Calculated properties

r2SCAN meta-GGA run on rock salt titanium carbide finished: unit cell volume (Z = 4) = 81.06 Å³
HSE06 hybrid DFT run on super-Cmcm indium antimonide finished: unit-cell volume = 672.4 Å³, number of atoms in the cell = 24, volume per atom = 28.02 Å³